intermetallic MgZnGa (100) surface (C2/m), 11.3 Å thick film | r2SCAN | mean NN distance: 2.633 angstrom | slab thickness between the outermost nuclei: 9.934 angstrom | shortest interatomic distance: 2.506 angstrom
erbium copper silicide ErCu₂Si₂ (I4/mmm), (100) facet, 3.9 Å thick film | PBEsol | mean NN distance: 2.436 angstrom | slab thickness between the outermost nuclei: 2.225 angstrom | shortest interatomic distance: 2.325 angstrom
Zn₄GeSb₃ (Pm3̄m), in the Au₄GeSb₃ lattice | PBEsol | mean NN distance: 2.795 angstrom | average distance from the Zn site to its 6 nearest neighbors: 2.795 angstrom
tin tungsten molybdenum sulfide SnWMoS₆ (Cm), uniaxial strain ∥ [010]: +2%, transverse dimensions constant | r2SCAN+D3(BJ) | mean NN distance: 2.437 angstrom | shortest S–X distance (X in the first shell): 2.351 angstrom | longest S–X distance (X = first-shell neighbor): 2.642 angstrom
iron silver oxide FeAgO₄ (I4̄), in the RuAgO₄ lattice | PBEsol | mean NN distance: 1.716 angstrom
intermetallic SrPt₂Hg₃ (P6/mmm), sheared by +1.12% between the [0001] and [112̄0] axes | PBEsol | mean NN distance: 2.867 angstrom | shortest Hg–X distance (X in the first shell): 2.755 angstrom | longest Hg–X distance (X = first-shell neighbor): 2.958 angstrom
TeSe₂ (C2/m), uniaxial strain ∥ [001]: +2%, transverse dimensions constant | r2SCAN+D3(BJ) | mean NN distance: 2.552 angstrom | shortest Se–X distance (X in the first shell): 2.401 angstrom | longest Se–X distance (X = first-shell neighbor): 2.401 angstrom
intermetallic CaLaIrAu (Amm2), in the CaLaIrNi lattice | PBEsol | mean NN distance: 2.823 angstrom | average distance from the Au site to its 2 nearest neighbors: 2.744 angstrom